ZnZrN₂ in No. 26; r²SCAN; formation enthalpy: -1.07 eV per atom
TlPmCdCl6 in P-31c; r2SCAN+rVV10; formation enthalpy: -1.92 eV per atom
stannite Cu2CdSnSe4 in I-42m; r2SCAN+rVV10; formation enthalpy: -0.43 eV per atom
(O₂)Mn₂F₉ in No. 15; r2SCAN+U+rVV10; formation enthalpy: -1.96 eV per atom
CrCu₃Si₈P₁₂ in No. 1; HSEsol; formation enthalpy: -0.25 eV per atom
YIr₄Sn₆ in No. 121; r²SCAN; formation enthalpy: -0.45 eV per atom
C₁₂H₁₄N₂O₄S in No. 7; r2SCAN+rVV10; formation enthalpy: -0.31 eV per atom
TiPtRu2 in P21/m; HSE (remark: doubtful: it includes the strain energy of another functional's geometry); formation enthalpy: -0.53 eV per atom
ZrNb2Cl6 in P-1; r2SCAN+rVV10; formation enthalpy: -1.68 eV per atom
Hf3MnN in Cmcm; r²SCAN; formation enthalpy: -0.86 eV per atom
PtC₂O₄ in No. 14; optB88-vdW (remark: doubtful: it includes the strain energy of another functional's geometry); formation enthalpy: -0.90 eV per atom
ZnGa2GeP4 in P-42m; r²SCAN; formation enthalpy: -0.39 eV per atom
La₃Mg in No. 123; r²SCAN; formation enthalpy: -0.07 eV per atom
Li2WO3(TeO3) in P21/c; r2SCAN, corrected for spin-orbit coupling; formation enthalpy: -2.00 eV per atom
chalcopyrite Ga₀.₅Al₀.₅As in No. 122; r²SCAN; formation enthalpy: -0.54 eV per atom
Mg2HgZnTeSe3 in Pmm2; mBEEF; formation enthalpy: -0.85 eV per atom
W2Ti3C5 in R-3m; r2SCAN-L (remark: doubtful: it includes the strain energy of another functional's geometry); formation enthalpy: -0.57 eV per atom
TaTi3Si2Ge2 in Pm; HSE (remark: doubtful: it includes the strain energy of another functional's geometry); formation enthalpy: -0.61 eV per atom
Ac2MgHfS6 in P21/c; r²SCAN; formation enthalpy: -2.20 eV per atom
CaSc2O4 in Imma; r²SCAN; formation enthalpy: -3.55 eV per atom
Y₆Sb₂Te₃Se in No. 12; r2SCAN+rVV10; formation enthalpy: -1.61 eV per atom
Ru3Cu2Al5 in P2/m; LAK (remark: doubtful: it includes the strain energy of another functional's geometry); formation enthalpy: -0.65 eV per atom
Mg4ZnHgAs4 in P3m1, 1 + 1 superlattice; r2SCAN+D3(BJ); formation enthalpy: -0.52 eV per atom
Ca₃Cu₇Zn₂ in No. 166; GGA-PBEsol; formation enthalpy: -0.15 eV per atom